Calculated properties

compound & space group & system & functional & result \\
\hline
Al1 N1 Nb2 & P6$_3$/mmc & - & AM05 & DOS near E$_F$ (about ±0.2 eV) 0.279 states/eV per atom \\
Au2 Ge1 & Fm$\bar{3}$m & - & SCAN & DOS near E$_F$ (about ±0.2 eV) 0.364 states/eV per atom; mean Fermi speed 11.28 10⁵ m/s \\
O4 Sr2 Tc1 & - & (001) slab, about 13 Å thick, with Pb for the outermost Sr & r2SCAN meta-GGA & DOS near E$_F$ (about ±0.2 eV) 0.330 states/eV per atom \\
Ga2 La1 Sc1 & P4/mmm & +0.5% uniaxial strain along [001] & optB88-vdW & DOS near E$_F$ (about ±0.2 eV) 0.626 states/eV per atom; mean Fermi speed 3.660 10⁵ m/s; strain energy 0.141 meV per atom; tension-positive uniaxial stress 0.440 GPa \\
Mg1 Ni2 Si2 Sr1 & P$\bar{3}$m1 & - & r2SCAN meta-GGA & DOS near E$_F$ (about ±0.2 eV) 0.428 states/eV per atom \\
Co6 Pt3 Rh1 & P3m1 & - & r2SCAN meta-GGA & DOS near E$_F$ (about ±0.2 eV) 0.779 states/eV per atom; spin polarization near the Fermi level -53.40 %; largest local spin magnetic moment μ$_{spin}$ 2.084 Bohr magnetons \\
Mg2 Mo1 W1 & P4mm & - & WC & DOS near E$_F$ (about ±0.2 eV) 0.728 states/eV per atom; mean Fermi speed 3.459 10⁵ m/s \\
Ag2InSe2S & Cc & (010) surface, 18.7 Å film & HSE06 hybrid DFT & DOS near E$_F$ (about ±0.2 eV) 0.495 states/eV per atom \\
Ba1 Mn2 Sn2 & I4/mmm & - & GGA-PBEsol & DOS near E$_F$ (about ±0.2 eV) 0.407 states/eV per atom; largest local spin magnetic moment μ$_{spin}$ 3.601 Bohr magnetons \\
Sc2 Se1 Si1 & R$\bar{3}$m & -1.5% uniaxial strain along [11-20] & GGA-PBEsol & DOS near E$_F$ (about ±0.2 eV) 0.290 states/eV per atom; mean Fermi speed 4.644 10⁵ m/s; strain energy 1.178 meV per atom; tension-positive uniaxial stress -1.105 GPa \\
Ba1 Bi1 Sr1 & I4/mmm & on the lattice of SrBaSb & mTASK & DOS near E$_F$ (about ±0.2 eV) 0.289 states/eV per atom \\
ZrSn2Se6 & C2/m & - & DFT-LDA & DOS near E$_F$ (about ±0.2 eV) 0.189 states/eV per atom \\
Ge3 Rh1 Sr1 & I4mm & at 10 GPa & vdW-DF2 & DOS near E$_F$ (about ±0.2 eV) 0.367 states/eV per atom \\
CuZn3Ga & Cmcm & - & GGA-PBEsol & DOS near E$_F$ (about ±0.2 eV) 0.197 states/eV per atom; Hill shear modulus 45.89 GPa; VRH-averaged elastic modulus E 118.8 GPa; ν$_{VRH}$ 0.295; speed of sound (longitudinal, polycrystalline) 4.505 km s⁻¹; transverse acoustic velocity v$_T$ in polycrystalline form 2.431 km s⁻¹ \\
VP4 & C2/c & -1.6% biaxial strain in the (100) plane & GGA-PBEsol & DOS near E$_F$ (about ±0.2 eV) 0.431 states/eV per atom; strain energy 6.005 meV per atom; average in-plane stress (tensile positive) -4.093 GPa \\
1T-palladium ditelluride & - & +1.5% biaxial strain in the (10-10) plane & HSE06 hybrid DFT & DOS near E$_F$ (about ±0.2 eV) 0.368 states/eV per atom; mean Fermi speed 6.533 10⁵ m/s; strain energy 3.385 meV per atom; average in-plane stress (tensile positive) 1.439 GPa \\